DFT results

When SrMn₃(PO₄)₃ (#74) is calculated with r²SCAN+U, the formation energy from the elements is -2.61 eV per atom.

When SrNiCuGa (#160) is calculated with MACE-MPA-0 (machine-learned potential), the formation energy from the elements is -0.32 eV per atom.